Calculated properties

At the r2SCAN+rVV10 level, a film of hexagonal PtSn (10-10) on WC-type MoP (10-11) shows a work of separation of 2.20 J/m², a shortest distance across of 2.56 Å and a contact potential of 0.08 eV. According to r2SCAN+rVV10, I41/a NbO2(100) on P63/mmc MoSe2(0001) has a work of separation of 0.312 J/m², a shortest distance across of 3.00 Å and an interface dipole of -0.0967 eV. At the r2SCAN+rVV10 level, P-3m1 ZrSe2(0001) on P-6c2 BaTiSi3O9(0001) shows a work of separation of 0.518 J/m², a shortest distance across of 2.00 Å and an interface dipole of 0.531 eV. At the r2SCAN+rVV10 level, a film of fcc Pt (111) on hexagonal ZnS (0001)A [4H polytype] (remark: this method failed a lab check: work of separation) shows a work of separation of 2.24 J/m². At the r2SCAN+rVV10 level, a film of cubic ErSb (100) on cubic HfC (100) shows a work of separation of 1.10 J/m², a shortest distance across of 2.26 Å and a contact potential of -0.04 eV. According to r2SCAN+rVV10, a film of tetragonal ZrSiSe (001) on pyrochlore Bi2Ru2O7 (100) has a work of separation of 0.659 J/m², a shortest distance across of 2.70 Å and a contact potential of 0.453 eV. At the r2SCAN+rVV10 level, P6/mmm TiB2(0001) on Cmce BaB2Se6(001) (remark: this method failed a lab check: work of separation) shows a work of separation of 3.21 J/m². According to r2SCAN+rVV10, a film of hexagonal Ru (10-10) on monoclinic La2Si2O7 (001) (remark: this method failed a lab check: work of separation) has a work of separation of 1.47 J/m². According to r2SCAN+rVV10, a film of rhombohedral InF3 (10-14) on cubic MgSe2 (110) has a work of separation of 1.45 J/m², a shortest distance across of 1.90 Å and an interface dipole of 1.01 eV. At the r2SCAN+rVV10 level, a film of orthorhombic In4Se3 (100) on tetragonal NdOBr (001), lattice match 2 shows a work of separation of 0.313 J/m², a shortest distance across of 3.11 Å and an interface dipole of 0.269 eV. According to r2SCAN+rVV10, Au (001) on top of scheelite-type SrMoO4 (112) (remark: this method failed a lab check: a work of adhesion's change between two substrates) has a work of separation of 0.61 J/m², a work of adhesion (at most twice the metal's surface energy) of 0.61 J/m² and a contact angle of 124 degrees. At the r2SCAN+rVV10 level, a film of cubic BaMoO3 (110) on cubic CdS (110) (remark: this method failed a lab check: work of separation) shows a work of separation of 1.28 J/m².